Simulation summary

We ran PBEsol on LaMnSi2 in Cmcm and found that its volume of the conventional unit cell (16 atoms) is 287.2 Å³.